Crystal  Symmetry  System  Functional  Mean isomer shift against a source of ¹⁸⁹Ir [mm/s]
K2PuOs3O12  C2, no. 5  189Os Mössbauer resonance  r2SCAN  -0.66